Calculated properties

We ran r2SCAN meta-GGA on LiGdAuIn in F-43m and found that its net magnetic moment is 0.00 μB/formula unit.
We ran r²SCAN+rVV10 on Al2O2(CO3) in P2_1/c and found that its magnetic moment is 0.00 μB per formula unit.